{"compound": "Lu₅Pt₃", "space_group": "P6₃/mcm", "method": "DFT-r2SCAN", "volumetric mass density [g/cm3]": 13.74, "energy relative to competing phases [meV per atom]": 29, "E_coh per atom [eV atom⁻¹]": 5.94, "total density of states (TDOS) at EF [per eV per atom]": 0.77}
{"compound": "Ba2LaNbO6", "space_group": "Fm-3m", "method": "r2SCAN + SOC", "valence-band spin splitting [meV]": 0.00, "α (VB spin splitting) [eV Å]": 0.00, "conduction-band spin splitting [meV]": 0.00, "SOC-induced spin-splitting parameter α (conduction band) [eV Å]": 0.00}
{"compound": "Ba₈Sb₄H₂O", "space_group": "I4/mmm", "system": "(101) slab, terminated by a half layer of BaO, with Ba beneath", "method": "r2SCAN+rVV10", "outward relaxation of surface Ba atoms relative to the slab center [Å]": 0.07, "outward relaxation of surface O atoms relative to the slab center [Å]": -0.08}
{"compound": "NiTe4O12", "space_group": "P1", "method": "r2SCAN+U", "hole effective mass at 6° from the b axis [m_e]": 0.89, "effective mass of holes at 6° to the a-axis [m_e]": 2.1, "hole effective mass at 4 degrees from the direction perpendicular to the ab plane [m_e]": 6.5}
{"compound": "Sn(SO₃)₂", "space_group": "P2₁/c", "method": "DFT-r2SCAN", "E(VB) − E(VB−1) [eV]": 0.20}
{"compound": "Y₄BTe₃", "space_group": "Cmmm", "method": "r2SCAN+rVV10", "Y 4d orbital occupancy per atom": 2.0, "centroid of the occupied Y 4d PDOS (EF = 0) [eV]": -2.82, "B 2p orbital occupancy per atom": 2.7, "centroid of the occupied B 2p PDOS (EF = 0) [eV]": -1.17, "Te 5s orbital occupancy per atom": 1.6, "centroid of the occupied Te 5s PDOS (EF = 0) [eV]": -12.23}
{"compound": "Ti₂MoSb", "space_group": "P4/mmm", "system": "substitutional Ta on the Ti site (Ta_{Ti}), substituted fraction x = 1/16", "method": "DFT-r2SCAN", "substitution energy E_sub [eV]": 0.7}
{"compound": "RbLi2InCl6", "space_group": "R-3", "method": "DFT-r2SCAN", "lattice constant a [Å]": 6.426, "c [Å]": 23.50, "volumetric mass density [g/cm3]": 2.530, "mean nearest-neighbour distance [Å]": 2.607, "avg. distance from Cl to its 3 NNs [Å]": 2.565}
{"compound": "Ba3Zn5In2O11", "space_group": "F-43m", "system": "at 600 K", "method": "DFT-r2SCAN", "phonon frequency below which 50% of the heat is carried [cm^-1]": 43, "phonon frequency below which 90% of the heat is carried [cm^-1]": 91}
{"compound": "CuAu-ordered CuInTe2", "space_group": "P-4m2", "method": "r2SCAN + SOC", "remark": "The undoped crystal's own electrons and holes change the coefficient by 10 μV/K or more up to 10¹⁸ per cm³ at 300 K, up to 10¹⁹ at 600 K and up to 10²⁰ at 900 K, and the second set's often at heavier doping and lower temperature too. Those values, of which some even have their sign reversed, hang on the gap, and on giving electrons and holes the same relaxation time. r2SCAN usually makes a gap too narrow. HSE06 gives these bands a gap of 0.63 eV", "Sa (undoped, 300 K) [μV/K]": -262, "Sa (undoped, 600 K) [μV/K]": -157, "Sa (undoped, 900 K) [μV/K]": -122, "c-axis Seebeck coefficient αc (undoped, T = 300 K) [μV/K]": -239, "c-axis Seebeck coefficient αc (undoped, T = 600 K) [μV/K]": -134, "c-axis Seebeck coefficient αc (undoped, T = 900 K) [μV/K]": -103}
{"compound": "half-Heusler MgPtSb", "space_group": "F-43m", "method": "DFT-HSE06", "softest optical mode frequency at q = 0 (negative if unstable) [cm^-1]": 138.5}
{"compound": "RuPt2CuAl2", "space_group": "P-4m2", "method": "DFT-HSE06", "softest optical mode frequency at q = 0 (negative if unstable) [cm^-1]": 95.87}
{"compound": "Y₂Ir₄AlSn₃", "space_group": "P-4m2", "method": "DFT-r2SCAN", "Im ε_inter at ħω = 0.5 eV": 60, "Im ε_inter at ħω = 0.75 eV": 41, "Im ε_inter at ħω = 1 eV": 26, "Im ε_inter at ħω = 1.25 eV": 22, "Im ε_inter at ħω = 1.5 eV": 18, "Im ε_inter at ħω = 2 eV": 15}
{"compound": "Tl₆PuBr₈", "space_group": "P-31m", "method": "r2SCAN+U", "calculated smallest valence-to-conduction band separation at the same k-point [eV]": 0.35, "calculated Eg (with SOC) [eV]": 0.00}
{"compound": "KAs₄O₆Br", "space_group": "P6/mmm", "system": "neutral Cu interstitial (Cuᵢ), supercell size: 36 atoms, reference: pure elements", "method": "DFT (LDA)", "remark": "doubtful: it includes the strain energy of another functional's geometry", "formation energy [eV]": 2.1}
{"compound": "CdGa₄Sb₄Se", "space_group": "R3m", "method": "DFT-HSE06", "calculated smallest valence-to-conduction band separation at the same k-point [eV]": 0.80}